{"compound": "CuAuCsTe2", "space_group": "No. 67", "method": "MACE-MPA-0 (machine-learned potential)", "remark": "without LO-TO splitting", "top zone-centre optical mode [cm^-1]": 187}